Computed values

Task: estimate the r²SCAN result for the (10-2) surface of LaSc3(BO3)4 in C2/c (ending in half a plane of B4O12 over LaSc3).
Answer: energy of filled surface states above the top of the valence band 0.77 eV, energy of the lowest unoccupied surface state below the CBM 0.37 eV and average surface stress (f_xx + f_yy)/2 (positive in tension) 0.6 N/m